First-principles data

When CrGaSe3 (Pnma, orthorhombic) (at T = 300 K) is calculated with r²SCAN, the wavenumber below which modes carry 50% of the heat in a polycrystal with 100 nm grains is 62 1/cm and the wavenumber below which modes carry 90% of the heat in a polycrystal with 100 nm grains is 108 1/cm.

We ran r2SCAN+rVV10 on PtRb2As2 (Cmcm, orthorhombic) (at T = 300 K) and found that its wavenumber below which modes carry 50% of the heat in a polycrystal with 100 nm grains is 29 1/cm and its wavenumber below which modes carry 90% of the heat in a polycrystal with 100 nm grains is 83 1/cm.

We ran r²SCAN on Eu5Ru2O12 (C2/m) (at 300 K) and found that its wavenumber below which modes carry 50% of the heat in a polycrystal with 100 nm grains is 77 1/cm and its wavenumber below which modes carry 90% of the heat in a polycrystal with 100 nm grains is 258 1/cm.

When Ba2CaFeO6 (Fm-3m) (at 300 K) is calculated with r2SCAN+U, the wavenumber below which modes carry 50% of the heat in a polycrystal with 100 nm grains is 61 1/cm and the wavenumber below which modes carry 90% of the heat in a polycrystal with 100 nm grains is 203 1/cm.

When LiGeTaO5 (P21/c, monoclinic) (at T = 600 K) is calculated with r²SCAN, the wavenumber below which modes carry 50% of the heat in a polycrystal with 100 nm grains is 71 1/cm and the wavenumber below which modes carry 90% of the heat in a polycrystal with 100 nm grains is 250 1/cm.

We ran r²SCAN on ZnScInS4 (Imma) (at 600 K) and found that its wavenumber below which modes carry 50% of the heat in a polycrystal with 100 nm grains is 50 1/cm and its wavenumber below which modes carry 90% of the heat in a polycrystal with 100 nm grains is 172 1/cm.

When SnCr3Cu2S8 (R-3m, rhombohedral) (at T = 300 K) is calculated with r²SCAN, the wavenumber below which modes carry 50% of the heat in a polycrystal with 100 nm grains is 66 1/cm and the wavenumber below which modes carry 90% of the heat in a polycrystal with 100 nm grains is 161 1/cm.

We ran r2SCAN+U on MnLaO4 (I41/amd, tetragonal) (at T = 300 K) and found that its wavenumber below which modes carry 50% of the heat in a polycrystal with 100 nm grains is 69 1/cm and its wavenumber below which modes carry 90% of the heat in a polycrystal with 100 nm grains is 173 1/cm.

When Ba3In2P4O16 (P21/c, monoclinic) (at T = 300 K) is calculated with r²SCAN, the wavenumber below which modes carry 50% of the heat in a polycrystal with 100 nm grains is 43 1/cm and the wavenumber below which modes carry 90% of the heat in a polycrystal with 100 nm grains is 170 1/cm.

We ran r2SCAN+rVV10 on VAgCs2S4 (Fddd, orthorhombic) (at T = 300 K) and found that its wavenumber below which modes carry 50% of the heat in a polycrystal with 100 nm grains is 31 1/cm and its wavenumber below which modes carry 90% of the heat in a polycrystal with 100 nm grains is 99 1/cm.

We ran r2SCAN+rVV10 on In7S10 (R32) (at 600 K) and found that its wavenumber below which modes carry 50% of the heat in a polycrystal with 100 nm grains is 23 1/cm and its wavenumber below which modes carry 90% of the heat in a polycrystal with 100 nm grains is 45 1/cm.

We ran r²SCAN on MgSiP2 (Pna21, orthorhombic) (at T = 300 K) and found that its wavenumber below which modes carry 50% of the heat in a polycrystal with 100 nm grains is 101 1/cm and its wavenumber below which modes carry 90% of the heat in a polycrystal with 100 nm grains is 236 1/cm.

We ran r2SCAN+U on SnMnO4 (I-4m2, tetragonal) (at T = 300 K) and found that its wavenumber below which modes carry 50% of the heat in a polycrystal with 100 nm grains is 106 1/cm and its wavenumber below which modes carry 90% of the heat in a polycrystal with 100 nm grains is 268 1/cm.

We ran r2SCAN+U on NiCaP4O12 (C2/c, monoclinic) (at T = 300 K) and found that its wavenumber below which modes carry 50% of the heat in a polycrystal with 100 nm grains is 67 1/cm.

When BeHg3S4 (I-42m, tetragonal) (at T = 300 K) is calculated with r²SCAN, the wavenumber below which modes carry 50% of the heat in a polycrystal with 100 nm grains is 37 1/cm and the wavenumber below which modes carry 90% of the heat in a polycrystal with 100 nm grains is 225 1/cm.

We ran r²SCAN on MoTe2O7 (P21/c, monoclinic) (at T = 600 K) and found that its wavenumber below which modes carry 50% of the heat in a polycrystal with 100 nm grains is 41 1/cm and its wavenumber below which modes carry 90% of the heat in a polycrystal with 100 nm grains is 441 1/cm.

We ran r2SCAN+rVV10 on Ba5P2O2 (Ima2, orthorhombic) (at T = 300 K) and found that its wavenumber below which modes carry 50% of the heat in a polycrystal with 100 nm grains is 45 1/cm and its wavenumber below which modes carry 90% of the heat in a polycrystal with 100 nm grains is 304 1/cm.

We ran r²SCAN on BaAg2O4 (I41/a) (at 600 K) and found that its wavenumber below which modes carry 50% of the heat in a polycrystal with 100 nm grains is 59 1/cm and its wavenumber below which modes carry 90% of the heat in a polycrystal with 100 nm grains is 139 1/cm.

We ran r²SCAN on TiSrTeO6 (P-31c, trigonal) (at T = 600 K) and found that its wavenumber below which modes carry 50% of the heat in a polycrystal with 100 nm grains is 70 1/cm and its wavenumber below which modes carry 90% of the heat in a polycrystal with 100 nm grains is 245 1/cm.

We ran r²SCAN on Ca5As4P4 (C2/m, monoclinic) (at T = 300 K) and found that its wavenumber below which modes carry 50% of the heat in a polycrystal with 100 nm grains is 87 1/cm and its wavenumber below which modes carry 90% of the heat in a polycrystal with 100 nm grains is 160 1/cm.

When SrMgSnP2O8 (P-1, triclinic) (at T = 300 K) is calculated with r²SCAN, the wavenumber below which modes carry 50% of the heat in a polycrystal with 100 nm grains is 44 1/cm and the wavenumber below which modes carry 90% of the heat in a polycrystal with 100 nm grains is 185 1/cm.

We ran r²SCAN on Cu2AsO4Cl (P21/m, monoclinic) (at T = 600 K) and found that its wavenumber below which modes carry 50% of the heat in a polycrystal with 100 nm grains is 58 1/cm and its wavenumber below which modes carry 90% of the heat in a polycrystal with 100 nm grains is 220 1/cm.

When ZnLiPSe4 (I-4, tetragonal) (at T = 600 K) is calculated with r2SCAN+rVV10, the wavenumber below which modes carry 50% of the heat in a polycrystal with 100 nm grains is 36 1/cm and the wavenumber below which modes carry 90% of the heat in a polycrystal with 100 nm grains is 89 1/cm.

We ran r²SCAN on FeMg2BaH8 (P-3m1, trigonal) (at T = 300 K) and found that its wavenumber below which modes carry 50% of the heat in a polycrystal with 100 nm grains is 87 1/cm and its wavenumber below which modes carry 90% of the heat in a polycrystal with 100 nm grains is 252 1/cm.

When ScAsO4 (Cmcm, orthorhombic) (at T = 300 K) is calculated with r²SCAN, the wavenumber below which modes carry 50% of the heat in a polycrystal with 100 nm grains is 107 1/cm and the wavenumber below which modes carry 90% of the heat in a polycrystal with 100 nm grains is 286 1/cm.

When rock-salt NaF (Fm-3m) (at 300 K) is calculated with r²SCAN, the wavenumber below which modes carry 50% of the heat in a polycrystal with 100 nm grains is 163 1/cm and the wavenumber below which modes carry 90% of the heat in a polycrystal with 100 nm grains is 248 1/cm.

When IrFeMgO6 (P-31c, trigonal) (at T = 300 K) is calculated with r2SCAN+U, the wavenumber below which modes carry 50% of the heat in a polycrystal with 100 nm grains is 82 1/cm and the wavenumber below which modes carry 90% of the heat in a polycrystal with 100 nm grains is 255 1/cm.

When SnInAgTe4 (I-4, tetragonal) (at T = 600 K) is calculated with r2SCAN+rVV10, the wavenumber below which modes carry 50% of the heat in a polycrystal with 100 nm grains is 28 1/cm and the wavenumber below which modes carry 90% of the heat in a polycrystal with 100 nm grains is 47 1/cm.

When BiLaO2Se (P21/m, monoclinic) (at T = 300 K) is calculated with r²SCAN, the wavenumber below which modes carry 50% of the heat in a polycrystal with 100 nm grains is 55 1/cm and the wavenumber below which modes carry 90% of the heat in a polycrystal with 100 nm grains is 316 1/cm.

We ran r²SCAN on Zn5SeS4 (P3m1, trigonal) (at T = 600 K) and found that its wavenumber below which modes carry 50% of the heat in a polycrystal with 100 nm grains is 61 1/cm and its wavenumber below which modes carry 90% of the heat in a polycrystal with 100 nm grains is 129 1/cm.

We ran r²SCAN on TaScPtO6 (P42nm, tetragonal) (at T = 600 K) and found that its wavenumber below which modes carry 50% of the heat in a polycrystal with 100 nm grains is 82 1/cm and its wavenumber below which modes carry 90% of the heat in a polycrystal with 100 nm grains is 204 1/cm.

When ZnMnO5P (C2/c, monoclinic) (at T = 300 K) is calculated with r2SCAN+U, the wavenumber below which modes carry 50% of the heat in a polycrystal with 100 nm grains is 138 1/cm and the wavenumber below which modes carry 90% of the heat in a polycrystal with 100 nm grains is 612 1/cm.